Simulation summary

| Compound | Space group | System | Theory | Remark | Result |
|---|---|---|---|---|---|
| ZrP₂S₇ | Fddd | - | r2SCAN+rVV10 | - | electron density of states mass 5.4 m_e; effective density of conduction states at 300 K 3.1e+20 per cm³; distance to the next conduction band 0.00 eV; hole mass 2.3 m_e; hole density of states mass 4.7 m_e; effective density of valence states at 300 K 2.6e+20 per cm³ |
| YMnCrO₅ | P2₁/c | - | r2SCAN+U | - | energy above hull 32 meV/atom; density 5.21 g/cm³ |
| BaZnPF | P4/nmm | at 300 K | r²SCAN | - | lattice thermal conductivity within one 100 nm grain (a) 3.8 W/(m K); lattice thermal conductivity within one 100 nm grain (b) 3.8 W/(m K); lattice thermal conductivity within one 100 nm grain (c) 2.1 W/(m K) |
| LaAu2Sn3 | C2/m | - | r²SCAN | - | electrons per atom (filled shells, Sn 5s) 1.5; band centre from the Fermi level (filled shells, Sn 5s) -7.38 eV; electrons per atom (filled shells, Sn 5p) 2.6; band centre from the Fermi level (filled shells, Sn 5p) -3.14 eV |
| La₃AgSiS₇ | P6₃ | Ag_La defect | r2SCAN with HSE06 band edges | - | unpaired electrons (charge 0) 0.00; unpaired electrons (charge -1) 1; unpaired electrons (charge -2) 0.00 |
| V₂Pd₂Pt | Cmmm | - | r²SCAN | - | states at Fermi level with spin-orbit coupling 0.80 per eV per atom |
| K₃Hg₄F₁₂ | Im-3 | - | r²SCAN | - | unscreened plasma energy of free electrons 1.87 eV; lowest plasmon 1.23 eV; width of clear window above plasmon 3.02 eV; sunlight absorbed by an opaque piece 79 %; daylight through a 10 nm film 97 %; mean interband ε2 from 800 to 2500 nm 0.19 |
| tetragonal HgCdTe₂(100) [zincblende (110)]/cubic Si(100) interface, coincidence cell 4 | - | - | r2SCAN+rVV10 | - | work of separation 1.34 J/m²; shortest distance across 2.43 Å; interface dipole -0.339 eV |
| CoNi₇Si₈ | P-1 | neutral Vac_Si defect, site 2i at 0.32 0.24 0.88, Si-rich | r²SCAN | - | unrelaxed formation energy 2.19 eV; change of net moment 0.0 μB |
| NaZr2(AsO4)3 | R-3c | - | HSE06 | - | calculated band gap 5.98 eV |
| MgAl₂Br₈ | C2/c | - | r2SCAN+rVV10 | - | hole mass (at 7° from a) 3.1 m_e; hole mass (along b) 7.8 m_e; hole mass (at 7° from the normal to the ab plane) 7.8 m_e |
| BaGaAlTe₄ | P4/nbm | - | GGA-PBEsol | doubtful | mean electronic relative permittivity 8.340; long-wavelength refractive index (mean over directions) 2.888 |
| ScPdSi₂ | Cmcm | - | r²SCAN | - | elastic constant (C44) 59.9 GPa; elastic constant (C55) 75.0 GPa; elastic constant (C66) 56.7 GPa |
| YAgGa | P-6m2 | - | PET-OMAD-S (machine-learned potential) | - | shear modulus (Hill average) 39.87 GPa; Young's modulus (Hill average) 102.0 GPa; elastic constant C11 157.9 GPa; elastic constant C12 59.50 GPa; elastic constant C13 45.84 GPa; elastic constant C33 98.63 GPa |
| a-Si₀.₄₆₁B₀.₂₅₈C₀.₂₈₁:H (11 at.% H, density 2.275 g/cm³) | - | - | r2SCAN+rVV10 | a learned potential made the glass; this method failed its lab check; its conductivities tend to be low | Allen-Feldman thermal conductivity (600 K) 0.970 W/(m K) |
| Ir₁₀CuPd | P-6m2 | - | r²SCAN | - | calculated band gap 0.00 eV |